PBEsol predicts that La2ZrScGe2 [Immm] has a unit cell volume of 295.0 Å³ and a number of atoms in the cell of 12.
HSE06 gives gamma-MoC [P-6m2] a cell volume (Z = 1) of 20.23 Å³ and a volume per atom of 10.12 Å³.
LDA predicts that Na4OBr2 [I4/mmm] has a cell volume of 282.6 Å³ and a number of formula units Z of 2.
r2SCAN+rVV10 predicts that BaMnGeS4 [No. 43] has a conventional cell volume of 5750 Å³ and a number of formula units Z of 32.
r2SCAN+rVV10 gives V2Mo2O11 [No. 44] a unit-cell volume of 367.5 Å³, a number of atoms in the cell of 30 and a volume per atom of 12.25 Å³.
PET-OMat-S (machine-learned potential) gives Ni3In4Sn [No. 99] a unit cell volume of 151.1 Å³ and a number of atoms in the cell of 8.
r2SCAN predicts that AlB2-type titanium diboride [No. 191] has a cell volume V of 25.53 Å³ and a number of formula units Z of 1.
PET-OMat-S (machine-learned potential) predicts that HgInO2 [No. 166] has a cell volume (hexagonal axes) of 199.6 Å³ and a number of atoms in the cell of 12.